Q: What does PET-OMat-S (machine-learned potential) give for NiAg2W (Pmmm)?
A: The unit cell volume (Z = 1) is 61.59 Å³ and the volume per atom is 15.40 Å³.